According to PET-OMat-S (machine-learned potential), Sn2Cu2AuPd (space group Imma, orthorhombic) has a cell volume (24 atoms) of 432.6 Å³. According to GFN1-xTB (tight binding), BiSe (space group P63/mmc) has a cell volume of 97.82 Å³ and a number of formula units Z of 2. At the PET-OMAD-S (machine-learned potential) level, CuAsSe4 (space group C2/m) shows a cell volume (Z = 2) of 235.7 Å³. At the DFT-LDA level, Cd2STe (space group P-4m2, tetragonal) shows a cell volume (4 atoms) of 113.3 Å³.